Formula; Space group; Case; Method; Remark; Result
La2GaN3; C2/c; gallium-site vacancy (VGa); r2SCAN with HSE06 band edges; further charges may be stable; "ZPL of the conduction-band-to-defect transition (initial charge state +3) 1.37 eV; reorganization energy for electron capture by the q = +3 defect 0.59 eV; free-to-bound emission peak (radiative electron capture, initial q = +3) 0.77 eV; spectral width of the emission at T = 300 K (e⁻ capture, initial q = +3) 0.50 eV"
PtRh2S4; Fd-3m; -; r2SCAN; -; highest pure quadrupole resonance frequency of sulfur 3.07 MHz
Cs3LaY2S6; C2/m; T = 300 K; r2SCAN+rVV10; -; "50% thermal conductivity accumulation frequency 40 cm⁻¹; 90% thermal conductivity accumulation frequency 123 cm⁻¹"
PbBrF(001)/hexagonal BN(0001) junction; -; -; r2SCAN+rVV10; -; "work of separation W_sep 0.25 J/m²; shortest nearest-neighbour distance across the interface 3.45 Å; interfacial dipole energy 0.20 eV"
Mg2Co3P; P63/mmc; -; r2SCAN; -; ⟨ε2^inter⟩ (800–2500 nm) 34
Nb2PtGa3; P63/mmc; (0001) face, outermost layer 3 Ga, subsurface Nb; r2SCAN; -; workfunction 4.43 eV
mcbirneyite (Cu3V2O8); -; -; HSE06; -; "ion-clamped dielectric constant 4.37; real part of the refractive index 2.09; Δn 0.257; reflectivity below the band gap 0.124; optical polarizability 19.6 Å³ per formula unit"
YNiIr2B; P4/mmm; -; r2SCAN; -; "electron occupation of the 4d subshell per yttrium atom 2.1; occupied Y 4d band centre relative to EF -3.30 eV; electron occupation of the 3d subshell per nickel atom 8.9; occupied Ni 3d band centre relative to EF -1.91 eV; electron occupation of the 5d subshell per iridium atom 8.0; occupied Ir 5d band centre relative to EF -3.23 eV"
TaV2W3; Amm2; -; LDA; -; mean density of states in a window of roughly ±0.2 eV centred on EF 0.831 states/eV per atom
BiVSbO6; C2/c; -; r2SCAN+U; -; magnetic moment 0.11 μB/atom
Sc3Pd4Al; I4/mmm; -; r2SCAN; -; E_form -0.91 eV per atom
Zn2Fe2OTe3; P-4m2; -; r2SCAN; -; m* of holes parallel to the (001) plane 0.83 mₑ
Sr3In3Ga2; Cmcm; -; r2SCAN; -; "unscreened intraband plasma energy 2.64 eV; minimum unscreened ħω_p over polarizations 2.04 eV; lowest volume plasmon energy Ep 11.05 eV; fraction of incident sunlight absorbed by an opaque specimen 44 %; light transmittance τv of a 10 nm layer 16 %; spectral width of the hyperbolic regime 0.00 eV"
Hf2Te(100)/monoclinic MoO2(10-1) junction; -; -; r2SCAN+rVV10; -; "work of separation W_sep 2.45 J/m²; shortest nearest-neighbour distance across the interface 2.01 Å; ΔΦ (Hf2Te relative to MoO2) -0.687 eV"
La3Pd2Ag9; Immm; -; r2SCAN; -; "mean atoms-in-molecules (AIM) charge on La 1.57 e; mean atoms-in-molecules (AIM) charge on Pd -0.54 e; mean atoms-in-molecules (AIM) charge on Ag -0.40 e"
CaPtZn; P63/mmc; -; r2SCAN; -; "distance between the nearest platinum and zinc atoms 2.50 Å; distance between the nearest calcium and platinum atoms 3.15 Å"